First-principles data

* orthorhombic LiSnI3 (space group Cmc21, No. 36): HSE06+D3 formation energy from the elements -0.83 eV atom⁻¹
* orthorhombic BaSrY4O8 (space group Pmc21, No. 26): r2SCAN meta-GGA elastic stiffness constant C11 271 GPa, elastic stiffness constant C12 86.5 GPa, elastic stiffness constant C13 71.0 GPa, elastic stiffness constant C22 215 GPa, elastic stiffness constant C23 73.0 GPa, elastic stiffness constant C33 184 GPa
* trigonal Nb3TeI7 (space group P3m1, No. 156), +1.6% uniaxial strain along [11-20], other dimensions held: r2SCANh calculated Eg (direct) 1.180 eV
* rhombohedral KNbO3 (space group R3m, No. 160): SevenNet-l3i5 (machine-learned potential) softest optical mode frequency at q = 0 (negative if unstable) 165.5 cm⁻¹
* Cs3Rb3Au2Br4 (space group C2/m): HSE06 hybrid DFT calculated band gap 3.79 eV
* tetragonal Y3Co2Ga (space group P4/mmm, No. 123): r2SCAN meta-GGA Ga quadrupolar coupling magnitude 16.7 MHz, Ga NQR frequency ν_NQR (highest line) 8.37 MHz
* orthorhombic Li2CdRuF8 (space group Cmmm, No. 65): HSE06 hybrid DFT calculated direct band gap 2.92 eV
* trigonal AgRhMo2O8 (space group P-3m1, No. 164): r2SCAN meta-GGA density 4.93 g cm⁻³
* tetragonal In5Bi3(310) (space group I4/mcm, No. 140): r2SCAN+rVV10 surface energy σ 0.47 J m⁻²
* tetragonal Rb2EuCl4 (space group I4/mmm, No. 139): r2SCAN+rVV10 opposite-spin valence band edge below the VBM 4.49 eV, opposite-spin conduction band edge above the CBM 0.06 eV
* trigonal CsSc(SO4)2 (space group P-3m1, No. 164): r2SCAN meta-GGA Sc quadrupolar coupling magnitude 2.63 MHz, Sc NQR frequency ν_NQR (highest line) 0.564 MHz, principal EFG component Vzz at the S site -3.23 ×10²¹ V/m², quadrupole asymmetry parameter for sulfur 0.00, S quadrupolar coupling magnitude 5.42 MHz, S NQR frequency ν_NQR (highest line) 2.71 MHz
* orthorhombic ordered SrGe0.25Si0.75 (space group Pmm2, No. 25): r2SCAN meta-GGA ρλ product along the least favorable axis 97.7 ×10⁻¹⁶ Ω m²
* tetragonal GdNi4As2 (space group P42/mnm, No. 136): r2SCAN meta-GGA highest spin moment in any atom-centred sphere 7.04 μ_B, mean spin splitting ⟨ΔEs⟩ of the filled bands (topmost 1 eV) 0.023 eV, average spin splitting in the lowest 1 eV of unoccupied states 0.038 eV, largest transport spin polarization 27 %, ΔE (lowest non-altermagnetic order minus lowest altermagnetic order) 1.8 meV per magnetic atom
* monoclinic CoAu2F8 (space group P21/c, No. 14): r2SCAN+U m*_DOS (electrons) 6.1 mₑ, conduction-band effective DOS at room temperature 3.8e+20 cm⁻³, gap to the next-higher conduction band in the same spin channel 0.00 eV, valence-band density-of-states effective mass 21 mₑ, valence band effective density of states Nv at room temperature 2.3e+21 cm⁻³, energy separation to the next valence band of the same spin 0.08 eV
* monoclinic Sc2Zr3N4 (space group C2/m, No. 12): r2SCAN with the coupling to phonons Sommerfeld constant γ from r2SCAN 11.66 mJ/(mol K²)
* tetragonal CsScCl2F2 (space group P4/mmm, No. 123): r2SCAN+rVV10 ⟨q_Bader⟩(Cs) 0.86 e, ⟨q_Bader⟩(Sc) 2.21 e, ⟨q_Bader⟩(Cl) -0.76 e, ⟨q_Bader⟩(F) -0.77 e
* monoclinic Sc3Ti3C4 (space group Cm, No. 8), single oxygen impurity atom: r2SCAN meta-GGA C-site substitutional solution enthalpy of O -6.68 eV, ΔH_sol(O on C site) at saturation 0.17 eV, relaxation volume of O on the C site -3.7 Å³
* monoclinic Cu2InScO4 (space group C2/m, No. 12), on the lattice of Cu2InAlO4: LC-ωPBE+SOC calculated band gap 8.36 eV
* monoclinic Ca2Mn2C2N (space group C2/m, No. 12): r2SCAN meta-GGA Mn quadrupolar coupling magnitude 32.4 MHz, Mn NQR frequency ν_NQR (highest line) 9.53 MHz, principal EFG component Vzz at the C site -1.24 ×10²¹ V/m², quadrupole asymmetry parameter for carbon 0.93, principal EFG component Vzz at the N site -1.10 ×10²¹ V/m², quadrupole asymmetry parameter for nitrogen 0.69
* melt-quenched amorphous As0.24Te0.198Se0.562: r2SCAN+D3 (remark: a learned potential made the glass) formation energy 0.0218 eV atom⁻¹
* orthorhombic Mg4N2S (space group Cmcm, No. 63): r2SCAN meta-GGA K/μ 1.71, longitudinal acoustic velocity 8.08 km s⁻¹, shear wave velocity 4.63 km s⁻¹, average elastic wave velocity vm 5.15 km s⁻¹, T_Debye 647 K, κ_min 1.7 W/mK
* tetragonal TbCo2B2 (space group I4/mmm, No. 139): r2SCAN meta-GGA 5d orbital population per Tb atom (occupied states) 2.1, DOS-weighted average of E − EF over occupied Tb 5d states -3.28 eV, 3d orbital population per Co atom (occupied states) 7.8, DOS-weighted average of E − EF over occupied Co 3d states -2.42 eV, 2p orbital population per B atom (occupied states) 2.5, DOS-weighted average of E − EF over occupied B 2p states -3.53 eV
* Ba4In2Te2Se5 (space group P4/mbm), K on Ba's site, site 4e at 0 0 0.29: r2SCAN+rVV10 with HSE06 band edges (remark: further charges may be stable) spectral width of the emission at room temperature (e⁻ capture, initial q = 0) 0.37 eV
* orthorhombic Mg11Cu4In9 (space group Cmmm, No. 65), Mg 2p photoelectron line, reference: magnesium, in space group 194: r2SCAN meta-GGA Fermi-level-referenced binding energy (BE) 49.90 eV, core-level shift (CLS) 0.40 eV, initial-state contribution to the core-level shift 0.25 eV, screening contribution to the core-level shift 0.15 eV